DFT results

BaCl4 (P-1, #2)
functional: r2SCAN
r2SCAN gap without the coupling: 2.86 eV

Sr2Sb2O2S3 (C2/m, #12)
functional: r2SCAN
nearest neighbours (Sb–O): 1.95 Å
nearest neighbours (Sr–O): 2.45 Å
nearest neighbours (Sb–S): 2.71 Å